| Compound | Space group | Theory | Result |
|---|---|---|---|
| HfSSe | P3m1, #156 | optB88-vdW | cell volume V 71.93 Å³; number of formula units Z 1 |
| NaBeSb | P63/mmc | r2SCANh | cell volume V 138.5 Å³; number of formula units Z 2; volume per atom 23.09 Å³ |
| RuPt | R$\bar{3}$m, #166 | DFT-r2SCAN | volume of the conventional unit cell (hexagonal axes, 6 atoms) 86.34 Å³ |
| ordered Sr$_{0.5}$Ca$_{0.5}$W$_{0.5}$Mo$_{0.5}$O$_{4}$ | I$\bar{4}$, #82 | DFT-HSE06 | cell volume V 335.4 Å³; number of atoms in the cell 24; volume per atom 13.97 Å³ |
| CuVO$_{4}$ | C2/c, #15 | DFT-r2SCAN | volume of the conventional unit cell (24 atoms) 358.6 Å³ |
| CaHf$_{4}$O$_{8}$ | R$\bar{3}$m, #166 | DFT-PBEsol | conventional cell volume (hexagonal axes) 573.8 Å³; number of atoms in the cell 39 |
| Sr2Cu3AgTe4 | C222 | PET-OMat-S (machine-learned potential) | unit cell volume (20 atoms) 510.8 Å³ |
| AgAl$_{3}$ | P6$_{3}$/mmc, #194 | DFT-PBEsol | unit-cell volume 142.9 Å³; number of atoms in the cell 8 |
| P$_{2}$Se$_{3}$ | P$\bar{3}$m1, #164 | rev-vdW-DF2 | unit cell volume (Z = 1) 108.3 Å³; volume per atom 21.66 Å³ |
| CdBeSe$_{2}$ | I$\bar{4}$2d, #122 | r2SCAN+rVV10 | unit cell volume (Z = 4) 350.2 Å³; volume per atom 21.89 Å³ |
| WSSe | P$\bar{6}$m2, #187 | PET-OMat-S+D3(BJ) (machine-learned potential) | unit cell volume 112.5 Å³; number of formula units Z 2 |
| half-Heusler YNiSb | - | DFT-r2SCAN | conventional cell volume 253.9 Å³; number of atoms in the cell 12; volume per atom 21.16 Å³ |
| IrCuGaAl | Cmme | DFT-r2SCAN | unit-cell volume 214.3 Å³; number of formula units Z 4 |
| Zr$_{4}$TaC$_{4}$ | I4/m, #87 | DFT-PBEsol | unit-cell volume (18 atoms) 246.1 Å³ |
| ZnSeO$_{3}$ | Pbca, #61 | BEEF-vdW | volume of the unit cell 586.4 Å³; number of formula units Z 8; volume per atom 14.66 Å³ |
| In$_{5}$P$_{4}$Sb | Imm2, #44 | DFT-PBE | unit-cell volume 564.1 Å³; number of formula units Z 2 |